Nb3AsS3 in P63/m
functional: r²SCAN
V/N: 20.3 Å^3/atom